First-principles data

Fe3GaAl [R-3m] was studied in r²SCAN, where its real part ε1 of the complex permittivity for 633 nm light equals -4.1 and its dielectric loss factor ε″ at 633 nm wavelength equals 25.